First-principles data

Compound; Symmetry; Theory; Remark; Result
AlSiP; P3m1, No. 156; DFT (r2SCAN); signs depend on the cell's orientation; "piezoelectric matrix element d15 (strain-charge form) 0.1 pC/N; piezoelectric matrix element d22 (strain-charge form) -0.1 pC/N; piezoelectric matrix element d31 (strain-charge form) -0.1 pC/N; piezoelectric matrix element d33 (strain-charge form) 0.3 pC/N"
BaTa₂N₄; Cc, No. 9; DFT (r2SCAN); signs depend on the cell's orientation; "piezoelectric matrix element d31 (strain-charge form) 34.7 pC/N; piezoelectric matrix element d32 (strain-charge form) -19.3 pC/N; piezoelectric matrix element d33 (strain-charge form) -41.8 pC/N; piezoelectric matrix element d35 (strain-charge form) -10.9 pC/N"
MgV₃O₆; P1, No. 1; r2SCAN+U and HSE06; signs depend on the cell's orientation; "piezoelectric matrix element d21 (strain-charge form) -0.8 pC/N; piezoelectric matrix element d22 (strain-charge form) -6.2 pC/N; piezoelectric matrix element d23 (strain-charge form) 0.6 pC/N; piezoelectric matrix element d24 (strain-charge form) 9.7 pC/N; piezoelectric matrix element d25 (strain-charge form) 5.8 pC/N; piezoelectric matrix element d26 (strain-charge form) -12.2 pC/N"
MgVSiO5; P1; r2SCAN+U and HSE06; signs depend on the cell's orientation; "piezoelectric matrix element d21 (strain-charge form) 0.1 pC/N; piezoelectric matrix element d22 (strain-charge form) 2.7 pC/N; piezoelectric matrix element d23 (strain-charge form) -1.9 pC/N; piezoelectric matrix element d24 (strain-charge form) 1.1 pC/N; piezoelectric matrix element d25 (strain-charge form) 0.3 pC/N; piezoelectric matrix element d26 (strain-charge form) 7.5 pC/N"
wurtzite MgTe; -; r2SCAN+rVV10 and r2SCAN; signs depend on the cell's orientation; "piezoelectric matrix element d15 (strain-charge form) -9.8 pC/N; piezoelectric matrix element d31 (strain-charge form) -3.6 pC/N; piezoelectric matrix element d33 (strain-charge form) 7.3 pC/N"
Na6PbO5; I4mm; DFT (r2SCAN); signs depend on the cell's orientation; "piezoelectric matrix element d15 (strain-charge form) -0.4 pC/N; piezoelectric matrix element d31 (strain-charge form) 1.0 pC/N; piezoelectric matrix element d33 (strain-charge form) -5.4 pC/N"
SeS₂; P1, No. 1; r2SCAN+rVV10 and r2SCAN; signs depend on the cell's orientation; "piezoelectric matrix element d31 (strain-charge form) -0.6 pC/N; piezoelectric matrix element d32 (strain-charge form) 0.0 pC/N; piezoelectric matrix element d33 (strain-charge form) 0.7 pC/N; piezoelectric matrix element d34 (strain-charge form) 2.8 pC/N; piezoelectric matrix element d35 (strain-charge form) -2.6 pC/N; piezoelectric matrix element d36 (strain-charge form) -3.8 pC/N"
KNdSiS₄; P2₁, No. 4; r2SCAN+rVV10 and r2SCAN; signs depend on the cell's orientation; "piezoelectric matrix element d14 (strain-charge form) -1.6 pC/N; piezoelectric matrix element d16 (strain-charge form) -3.4 pC/N; piezoelectric matrix element d21 (strain-charge form) 0.4 pC/N; piezoelectric matrix element d22 (strain-charge form) 11.2 pC/N; piezoelectric matrix element d23 (strain-charge form) -4.1 pC/N; piezoelectric matrix element d25 (strain-charge form) -1.5 pC/N"